Simulation summary

Formula & Symmetry & Case & Theory & Result \\
\hline
TaBi₃O₇ & No. 20 & hole transport & HSE06 + SOC & Seebeck coefficient at 900 K and a carrier concentration of 1e+18 cm⁻³ 790 μV/K; Seebeck coefficient at 900 K and a carrier concentration of 1e+19 cm⁻³ 592 μV/K; Seebeck coefficient at 900 K and a carrier concentration of 1e+20 cm⁻³ 394 μV/K; Seebeck coefficient at 900 K and a carrier concentration of 1e+21 cm⁻³ 195 μV/K \\
Sr₆GeO₈ & No. 225 & electron carriers & r²SCAN + SOC & Seebeck coefficient at room temperature and a carrier concentration of 1e+18 cm⁻³ -376 μV/K; Seebeck coefficient at room temperature and a carrier concentration of 1e+19 cm⁻³ -188 μV/K; Seebeck coefficient at room temperature and a carrier concentration of 1e+20 cm⁻³ -56 μV/K \\